| Compound | Symmetry | System | Theory | Remark | Result |
|---|---|---|---|---|---|
| F7 La1 Pt1 | P21/c | - | r²SCAN | - | energy above hull 0.0 meV/atom; cohesive energy 4.61 eV/atom; density 5.46 g/cm³; formation energy with spin-orbit coupling -2.877 eV/atom |
| Ca3 Ge1 | P21/m | - | r²SCAN | - | electrons per atom (filled shells, Ge 4s) 1.8; band centre from the Fermi level (filled shells, Ge 4s) -8.01 eV; electrons per atom (filled shells, Ge 4p) 4.5; band centre from the Fermi level (filled shells, Ge 4p) -1.69 eV |
| Au2 Ge2 U1 | I4/mmm | - | GGA-PBEsol | not the ground state | density of states within about 0.2 eV of the Fermi level 1.666 states/eV per atom; spin polarisation near the Fermi level 80.61 %; largest spin moment on one atom 2.374 μB |
| Sc8GeTe4Se3 | R-3m | - | r²SCAN | - | colour CIELAB (L*) 63; colour CIELAB (a*) -2; colour CIELAB (b*) 7; colour CIELAB (C*) 7 |
| CoPt5Ni6 | Immm | (001) surface, 5.6 Å film | r²SCAN | - | density of states within about 0.2 eV of the Fermi level 1.195 states/eV per atom; spin polarisation near the Fermi level -69.74 %; largest spin moment on one atom 2.219 μB |
| Co2 Ir1 Mo1 | Amm2 | - | PBEsol+DMFT | - | largest lasting moment of a d shell in the paramagnet 0.392 μB; largest instantaneous moment of a d shell 1.772 μB; mass enhancement of the quasiparticles 1.540 |
| Co1 Pt2 | Immm | - | r²SCAN | - | electrons per atom (filled shells, Co 3d) 7.6; band centre from the Fermi level (filled shells, Co 3d) -2.70 eV; electrons per atom (filled shells, Pt 5d) 9.0; band centre from the Fermi level (filled shells, Pt 5d) -3.57 eV |
| Cu1 Ti1 Zn1 | P-6m2 | - | r²SCAN | - | computed band gap 0.0 eV |